[ensemble Monte Carlo (on r2SCAN's valleys corrected by HSE06)] sulvanite-type Cu₃NbS₄ [#215]: electron drift velocity at 100 kV/cm = 0.36 10⁷ cm/s